First-principles data

[r²SCAN] cubic cadmium peroxide in Pa-3: unit-cell volume (Z = 4) = 150.1 Å³
[r2SCAN+rVV10] BaTeI in P21/c: volume of the conventional unit cell (Z = 4) = 472.0 Å³, volume per atom = 39.33 Å³
[r2SCAN+rVV10] Cd4AlPTe4 in P21: unit cell volume = 2486 Å³, number of formula units Z = 8, volume per atom = 31.08 Å³
[r²SCAN] Hf4Ta4GeSi8As3SeS3 in P4mm: unit-cell volume (Z = 1) = 398.9 Å³
[PET-OMAD-S (machine-learned potential)] marcasite iron ditelluride: volume of the conventional unit cell (Z = 2) = 123.7 Å³
[PET-OMat-S (machine-learned potential)] Hf3TaC4 in I4/mmm: unit-cell volume (Z = 2) = 194.4 Å³
[PBEsol] In4NAs2P in P3m1: cell volume = 192.5 Å³, number of atoms in the cell = 8
[optB88-vdW] SrAg2Ge2 in I4/mmm: unit-cell volume (10 atoms) = 225.8 Å³, volume per atom = 22.58 Å³